Simulation summary

DFT-r2SCAN gives ZrAu (P4/nmm, No. 129) a resistivity times mean free path along worst axis of 18.7 ×10⁻¹⁶ Ω m².

DFT-r2SCAN gives HfCoAs2 (P4/nmm, No. 129) a resistivity times mean free path along worst axis of 25.6 ×10⁻¹⁶ Ω m² and a spin polarisation of current of 9 %.

DFT-r2SCAN gives MnCuZn4 (P4/mmm) a resistivity times mean free path along worst axis of 11.5 ×10⁻¹⁶ Ω m² and a spin polarisation of current of 37 %.

DFT-r2SCAN predicts that Ag6ZnSb (P4/mmm) has a resistivity times mean free path along worst axis of 11.7 ×10⁻¹⁶ Ω m².

DFT-r2SCAN gives Zr3PdPt2Al3 (P-62m, No. 189) a resistivity times mean free path along worst axis of 297 ×10⁻¹⁶ Ω m².

DFT-r2SCAN predicts that PdRuTe4 (P21/c, No. 14) has a resistivity times mean free path along worst axis of 25.4 ×10⁻¹⁶ Ω m².

DFT-r2SCAN predicts that TbCu4Al8 (I4/mmm) has a resistivity times mean free path along worst axis of 18.3 ×10⁻¹⁶ Ω m².

DFT-r2SCAN gives Sc3Ti3In2 (Pm, No. 6) a resistivity times mean free path along worst axis of 45.8 ×10⁻¹⁶ Ω m² and a spin polarisation of current of 30 %.

DFT-r2SCAN predicts that LaHf2Rh2 (I4/mmm, No. 139) has a resistivity times mean free path along worst axis of 21.6 ×10⁻¹⁶ Ω m².

r²SCAN+rVV10 predicts that CaLa2ZrAs4 (P2/m, No. 10) has a resistivity times mean free path along worst axis of 101 ×10⁻¹⁶ Ω m².

DFT-r2SCAN predicts that Mg2MnPt9 (P4/mmm, No. 123) has a resistivity times mean free path along worst axis of 10.8 ×10⁻¹⁶ Ω m² and a spin polarisation of current of -6 %.

DFT-r2SCAN predicts that Cu4FeSe4 (I-42m, No. 121) has a resistivity times mean free path along worst axis of 32.5 ×10⁻¹⁶ Ω m² and a spin polarisation of current of 100 %.

DFT-r2SCAN gives Ag3ZnGa6 (P-3m1, No. 164) a resistivity times mean free path along worst axis of 15.6 ×10⁻¹⁶ Ω m².

DFT-r2SCAN predicts that SrLaSn6 (R-3m, No. 166) has a resistivity times mean free path along worst axis of 23.4 ×10⁻¹⁶ Ω m².

DFT-r2SCAN gives HfZrMoRh (P4mm, No. 99) a resistivity times mean free path along worst axis of 14.1 ×10⁻¹⁶ Ω m².

DFT-r2SCAN predicts that Mg3RuRh2Ga3 (P-62m, No. 189) has a resistivity times mean free path along worst axis of 18.9 ×10⁻¹⁶ Ω m².

r²SCAN+rVV10 gives Y4As3Te (P63/mmc) a resistivity times mean free path along worst axis of 153 ×10⁻¹⁶ Ω m².

DFT-r2SCAN predicts that Ni7GaAs2Te2 (I4/mmm) has a resistivity times mean free path along worst axis of 87.0 ×10⁻¹⁶ Ω m².

DFT-r2SCAN gives Ca3Au3Al8 (C2/m) a resistivity times mean free path along worst axis of 29.2 ×10⁻¹⁶ Ω m².

DFT-r2SCAN gives Zr4NiPt (I422) a resistivity times mean free path along worst axis of 17.4 ×10⁻¹⁶ Ω m².

DFT-r2SCAN predicts that Zr6RhPt (R-3) has a resistivity times mean free path along worst axis of 13.2 ×10⁻¹⁶ Ω m².

DFT-r2SCAN gives TaVMo6 (Cmmm, No. 65) a resistivity times mean free path along worst axis of 9.25 ×10⁻¹⁶ Ω m².

DFT-r2SCAN predicts that BaAu2GaSn (P4/nmm, No. 129) has a resistivity times mean free path along worst axis of 59.3 ×10⁻¹⁶ Ω m².

DFT-r2SCAN gives ZrCuP (P-6m2, No. 187) a resistivity times mean free path along worst axis of 61.5 ×10⁻¹⁶ Ω m².

DFT-r2SCAN predicts that Y4AuInO (Cmcm) has a resistivity times mean free path along worst axis of 113 ×10⁻¹⁶ Ω m².

DFT-r2SCAN predicts that YMg2 (Pnma, No. 62) has a resistivity times mean free path along worst axis of 22.5 ×10⁻¹⁶ Ω m².

DFT-r2SCAN predicts that V2ReRu (P4/mmm) has a resistivity times mean free path along worst axis of 9.34 ×10⁻¹⁶ Ω m² and a spin polarisation of current of 32 %.

DFT-r2SCAN gives La2Al2Ge (Cmcm) a resistivity times mean free path along worst axis of 81.1 ×10⁻¹⁶ Ω m² and a spin polarisation of current of 34 %.

DFT-r2SCAN gives Ag3Ga3Sn (P63/mmc, No. 194) a resistivity times mean free path along worst axis of 14.8 ×10⁻¹⁶ Ω m².

DFT-r2SCAN predicts that Y2Pd4CuSb3 (P-4m2, No. 115) has a resistivity times mean free path along worst axis of 24.1 ×10⁻¹⁶ Ω m².

DFT-r2SCAN gives ZrTiSnC (P63mc, No. 186) a resistivity times mean free path along worst axis of 28.0 ×10⁻¹⁶ Ω m².

DFT-r2SCAN gives YPdAuZn (R3m, No. 160) a resistivity times mean free path along worst axis of 19.4 ×10⁻¹⁶ Ω m².